Simulation summary

Crystal  Symmetry  Method  Remark  Result
Sn4S4Te3Se  P3m1  PBE+D3(BJ)  -  unit cell volume 310.5 Å³; number of formula units Z 1; volume per atom 25.88 Å³
PbGeSSe  Pmn21  DFT (PBEsol)  -  volume of the unit cell (8 atoms) 191.0 Å³
Al2 Co3 Ta1  P4/mmm, #123  r2SCAN meta-GGA  -  unit-cell volume (6 atoms) 72.68 Å³
Al1 Cu1 Ru1  Fmmm, #69  SevenNet-0 (machine-learned potential)  doubtful: it relaxed to a cell whose proportions differ from the given one's by over 8%  conventional cell volume 333.5 Å³; number of formula units Z 8
Al1 Ga1 P1 Sb1  R3m, #160  r2SCAN meta-GGA  -  cell volume V (hexagonal axes) 296.6 Å³; number of formula units Z 3; volume per atom 24.72 Å³
calcium ruthenium trioxide (CaRuO$_{3}$)  Cmcm, #63  PET-OMAD-S (machine-learned potential)  -  unit cell volume 218.2 Å³; number of atoms in the cell 20
Br1 I1 Zr1  P31m, #157  r2SCAN meta-GGA  -  volume of the conventional unit cell (Z = 3) 285.9 Å³
Al8 Ba15 Bi8 O48 Sr1  F-43m, #216  r2SCANh  -  conventional cell volume (320 atoms) 4230 Å³